{"compound": "Pnna SnWO4(010) on P63/mmc InGaO3(0001)", "method": "r²SCAN+rVV10", "ideal work of separation [J m⁻²]": 0.99, "shortest distance across the interface [Å]": 1.84}
{"compound": "F-43m ZnS(110) on P3121 Te(10-10)", "method": "r²SCAN+rVV10", "ideal work of separation [J m⁻²]": 0.219, "shortest distance across the interface [Å]": 2.89, "interface dipole potential [eV]": 0.462}
{"compound": "Pnma SrY2O4(001) on Fm-3m CaO(100)", "method": "r²SCAN+rVV10", "ideal work of separation [J m⁻²]": 1.23, "shortest distance across the interface [Å]": 2.37, "interface dipole potential [eV]": 0.809}
{"compound": "Mo2C (110) (ζ-Fe2N structure)/Cr (110) interface", "method": "r²SCAN+rVV10", "ideal work of separation [J m⁻²]": 3.75, "adhesion energy Wad (capped at twice the metal's surface energy) [J m⁻²]": 3.75, "vertical distance across the interface [Å]": 1.83}